| formula | symmetry | theory | remark | threshold energy for direct absorption of 1 per micrometer [eV] | computed absorption edge offset above E_g [eV] | threshold energy for direct absorption of 10 per micrometer [eV] | α_dir(589 nm) [per μm] | theoretical maximum power conversion efficiency of a 0.5 μm thick solar cell from direct absorption [%] |
|---|---|---|---|---|---|---|---|---|
| orthorhombic PrLaI6 | Amm2 | r2SCAN+rVV10 shifted to the HSE06 gap | 4f levels left out | 3.30 | 0.73 | 3.67 | 0.00 | 3.1 |